Simulation summary

r²SCAN+rVV10 predicts that C₁₄H₂₀Se₄ (space group P2₁/c, #14) has a conduction-band effective mass along the [101] axis of 1.4 mₑ, an electron effective mass along b of 6.9 mₑ and an electron effective mass m* along a direction tilted 24° from the reciprocal axis a* of 8.2 mₑ. r2SCAN predicts that YMg₇ (space group P-6m2, #187) has a spectral extent of optical hyperbolicity of 0.00 eV and an average interband ε₂ between 800 and 2500 nm of 54. r2SCAN gives Ba₂SrHf₂O₇ (space group I4/mmm, #139) an effective hole mass parallel to the ab plane of 4.5 mₑ and a mh* (∥ c) of 2.6 mₑ. r2SCAN gives WPd₂ (space group Immm, #71) a density of states N(E) averaged over approximately EF ± 0.2 eV of 0.536 states/eV per atom and an average electron speed at the Fermi level of 5.253 10⁵ m/s. r²SCAN+SOC predicts that KCu₃Se₂ (space group C2/m, #12) (remark: The undoped crystal's own electrons and holes change the coefficient by 10 μV/K or more up to 10¹⁹ per cm³ at 600 K and up to 10²⁰ at 900 K, and the second set's often at heavier doping and lower temperature too. Those values, of which some even have their sign reversed, hang on the gap, and on giving electrons and holes the same relaxation time. r2SCAN usually makes a gap too narrow. HSE06 gives these bands a gap of 1.02 eV) has an intrinsic Seebeck coefficient at 300 K of -310 uV/K, an intrinsic Seebeck coefficient at 600 K of -161 uV/K and an intrinsic Seebeck coefficient at 900 K of -115 uV/K. r2SCAN gives KCu(CO₃)F (space group Pmc2₁, #26) a total magnetic moment per atom of 0.0 μB/atom. r²SCAN+rVV10 gives a configurationally random alloy of MgₓMn₁₋ₓSe (x = 0.75) (space group P6₃mc, #186) a mixing energy of 6.2 meV per atom, an interaction parameter Ω of 0.066 eV per shared site, a theoretical density of 3.57 g/cm^3 and a V/V_Vegard − 1 of 0.3 %. LAK predicts that zinc orthosilicate (Zn₂SiO₄) (space group I-42m, #121) has a CBM effective mass of 0.37 mₑ. BLYP+U predicts that HoIr₃Cu₂ (space group P6/mmm, #191) (using the HoCo₃Cu₂ cell parameters) has a total magnetic moment per atom of 0.7 μB/atom. r²SCAN+D3(BJ) predicts that neon (Ne) (space group Pm-3n, #223) has a lowest zone-center optical phonon frequency (negative if imaginary) of 20.11 1/cm. r2SCAN predicts that CaGa4O7 (space group C2/c) has an electron occupation of the 4s subshell per gallium atom of 0.5, a DOS-weighted average of E − E_VBM over occupied Ga 4s states of -5.46 eV, an electron occupation of the 4p subshell per gallium atom of 0.7, a DOS-weighted average of E − E_VBM over occupied Ga 4p states of -3.13 eV, an electron occupation of the 2p subshell per oxygen atom of 5.0 and a DOS-weighted average of E − E_VBM over occupied O 2p states of -2.08 eV. HSE06 predicts that NbRuMo₄ (space group Cmmm, #65) has a calculated band gap of 0.0 eV.